1. AlGa2Sb3 in P3m1, trigonal: MACE-MPA-0 (machine-learned potential) unit-cell volume (Z = 2) 357.6 Å³
2. In4GaPAs4 in I4mm: PBEsol cell volume 436.7 Å³, number of atoms in the cell 20
3. Sr4ON2 in P63/mmc: r2SCAN unit cell volume 322.3 Å³, number of atoms in the cell 14, volume per atom 23.02 Å³
4. PtPd3Ge2Si2 in Pm, monoclinic: SevenNet-0 (machine-learned potential) volume of the unit cell 127.0 Å³, number of atoms in the cell 8
5. TlLiRbSb in R3m, rhombohedral: AM05 unit cell volume (hexagonal axes, 12 atoms) 410.5 Å³
6. NiRhRu2 in P3m1, trigonal: PBE unit cell volume 53.36 Å³, number of formula units Z 1
7. UCdBa2O6 in C2/m, monoclinic: r2SCAN volume of the conventional unit cell (Z = 2) 322.0 Å³
8. RuW2Ta in Pm, monoclinic: PBEsol unit-cell volume (4 atoms) 62.30 Å³
9. WV3 in Fm-3m, cubic: r2SCAN unit cell volume 224.2 Å³, number of formula units Z 4
10. PtKRbTe2 in Imm2, orthorhombic: PBEsol unit cell volume 330.2 Å³, number of atoms in the cell 10
11. RuO2 in P42/mnm: PBEsol cell volume V (6 atoms) 61.72 Å³
12. AuSCl in P-1: rVV10 volume of the conventional unit cell 146.3 Å³, number of atoms in the cell 6